Task: estimate the r²SCAN result for YScPtAu in F-43m.
Answer: Re ε_r at 633 nm wavelength -4.2 and imaginary part of the dielectric constant at a wavelength of 633 nm 6.3

Task: estimate the r²SCAN result for hexagonal Sc₃Au₂Al₃ in P-62m.
Answer: Re ε_r at 633 nm wavelength -3.8 and imaginary part of the dielectric constant at a wavelength of 633 nm 19

Task: estimate the r²SCAN result for orthorhombic MgPtAl₄ in Cmcm.
Answer: Re ε_r at 633 nm wavelength -9.9 and imaginary part of the dielectric constant at a wavelength of 633 nm 29

Task: estimate the r²SCAN result for orthorhombic La₂Pd₄In₅ in Fmmm.
Answer: Re ε_r at 633 nm wavelength -4.5 and imaginary part of the dielectric constant at a wavelength of 633 nm 15

Task: estimate the r²SCAN result for tetragonal Hf₄ZrN₄ in I4/m.
Answer: Re ε_r at 633 nm wavelength -3.4 and imaginary part of the dielectric constant at a wavelength of 633 nm 21

Q: What does r²SCAN give for orthorhombic dicobalt carbide (Co₂C) in Pnnm?
A: The Re ε_r at 633 nm wavelength is 4.8 and the imaginary part of the dielectric constant at a wavelength of 633 nm is 19.

Task: estimate the r²SCAN result for tetragonal Mg₄PtAu in P4/mmm.
Answer: Re ε_r at 633 nm wavelength -19 and imaginary part of the dielectric constant at a wavelength of 633 nm 15

Task: estimate the r²SCAN result for orthorhombic CaFe₄As₃ in Pnma.
Answer: Re ε_r at 633 nm wavelength 0.44 and imaginary part of the dielectric constant at a wavelength of 633 nm 15

Q: What does r²SCAN give for hexagonal Mg₆IrGa₂ in P-62m?
A: The Re ε_r at 633 nm wavelength is -13 and the imaginary part of the dielectric constant at a wavelength of 633 nm is 28.

Q: What does r²SCAN give for hexagonal Y₃Mg₃PdCuZn in P-6?
A: The Re ε_r at 633 nm wavelength is -8.6 and the imaginary part of the dielectric constant at a wavelength of 633 nm is 18.

Q: What does r2SCAN+rVV10 give for C26H22N6S8 in P-1?
A: The Re ε_r at 633 nm wavelength is 3.8 and the imaginary part of the dielectric constant at a wavelength of 633 nm is 2.6.

Task: estimate the r²SCAN result for orthorhombic Mg₃Ni₄As₄ in Immm.
Answer: Re ε_r at 633 nm wavelength 3.5 and imaginary part of the dielectric constant at a wavelength of 633 nm 15